Computed values

1. B4PAs2Sb (R3m), +1% biaxial strain in the (11-20) plane, other dimensions held: GFN1-xTB (tight binding) (remark: without LO-TO splitting) highest-frequency Γ mode without LO–TO splitting 744 cm^-1